Computed values

double perovskite ReMnBa2O6 by r2SCAN, quasi-harmonic to first order → αV/3 at 300 K (r2SCAN) 11.1 10⁻⁶/K, r²SCAN mean coefficient of linear thermal expansion (CLTE) between 300 and 1000 K 11.9 10⁻⁶/K, average Grüneisen parameter at 300 K (r2SCAN) 1.67, r2SCAN thermal pressure coefficient at 300 K 4.32 MPa/K